hexagonal AlC2SeZr4 in P-6m2, #187; r²SCAN; first-neighbor distance r(Zr–C) 2.32 angstrom; first-neighbor distance r(Zr–Se) 2.78 angstrom; first-neighbor distance r(Zr–Al) 3.06 angstrom
cubic Ba4LiPa3S12 in Im-3m, #229; r2SCAN+rVV10; first-neighbor distance r(Pa–S) 2.55 angstrom; first-neighbor distance r(Li–S) 2.62 angstrom; first-neighbor distance r(Ba–S) 3.66 angstrom
tetragonal MoO6Sr2Zn in I4/m, #87; r²SCAN; first-neighbor distance r(Mo–O) 1.91 angstrom; first-neighbor distance r(Zn–O) 2.07 angstrom; first-neighbor distance r(Sr–O) 2.59 angstrom
AgPu(SO4)2 in C2/m; r²SCAN; first-neighbor distance r(S–O) 1.44 angstrom; first-neighbor distance r(Ag–O) 2.39 angstrom; first-neighbor distance r(Pu–O) 2.39 angstrom
triclinic Br8H2KU in P-1, #2; r2SCAN+rVV10; first-neighbor distance r(H–Br) 1.45 angstrom; first-neighbor distance r(U–Br) 2.68 angstrom; first-neighbor distance r(K–Br) 3.25 angstrom
monoclinic MnWO4 (manganese tungstate) in P21/c, #14; r2SCAN+U; first-neighbor distance r(W–O) 1.86 angstrom; first-neighbor distance r(Mn–O) 2.10 angstrom
monoclinic O3PoRa in P21/m, #11; r2SCAN+rVV10; first-neighbor distance r(Po–O) 1.98 angstrom; first-neighbor distance r(Ra–O) 2.78 angstrom
Y3PdO in Cmcm; r²SCAN; first-neighbor distance r(Y–O) 2.44 angstrom; first-neighbor distance r(Y–Pd) 2.91 angstrom